| Formula | Symmetry | Theory | Unit cell volume (Z = 4) [Å³] |
|---|---|---|---|
| monoclinic Rb2IF7 | C2/c, no. 15 | DFT (r2SCAN) | 679.6 |